Simulation summary

Cu2Y2La (P4/mbm) by r2SCAN meta-GGA => absorption cross section per unit volume of a small sphere in water from 400 to 700 nm 26 μm²/μm³, absorption cross section per unit volume of a small sphere in water from 700 to 1350 nm 4.4 μm²/μm³
Pd5Se8 (F-43m) by r2SCAN meta-GGA => absorption cross section per unit volume of a small sphere in water from 400 to 700 nm 16 μm²/μm³, absorption cross section per unit volume of a small sphere in water from 700 to 1350 nm 4.2 μm²/μm³
ZnRhNi2 (I4/mmm) by r2SCAN meta-GGA => absorption cross section per unit volume of a small sphere in water from 400 to 700 nm 14 μm²/μm³, absorption cross section per unit volume of a small sphere in water from 700 to 1350 nm 3.5 μm²/μm³
Ga6Y2Ca (P6/mmm) by r2SCAN meta-GGA => absorption cross section per unit volume of a small sphere in water from 400 to 700 nm 16 μm²/μm³, absorption cross section per unit volume of a small sphere in water from 700 to 1350 nm 7.2 μm²/μm³
Cu3RuSc4 (P4/mmm) by r2SCAN meta-GGA => absorption cross section per unit volume of a small sphere in water from 400 to 700 nm 22 μm²/μm³, absorption cross section per unit volume of a small sphere in water from 700 to 1350 nm 8.6 μm²/μm³
MgZr6Zn5 (Immm) by r2SCAN meta-GGA => absorption cross section per unit volume of a small sphere in water from 400 to 700 nm 13 μm²/μm³, absorption cross section per unit volume of a small sphere in water from 700 to 1350 nm 4.5 μm²/μm³
NiV3Nb2 (R-3m) by r2SCAN meta-GGA => absorption cross section per unit volume of a small sphere in water from 400 to 700 nm 11 μm²/μm³, absorption cross section per unit volume of a small sphere in water from 700 to 1350 nm 3.7 μm²/μm³
PdCaGe (Pnma) by r2SCAN meta-GGA => absorption cross section per unit volume of a small sphere in water from 400 to 700 nm 26 μm²/μm³, absorption cross section per unit volume of a small sphere in water from 700 to 1350 nm 6.2 μm²/μm³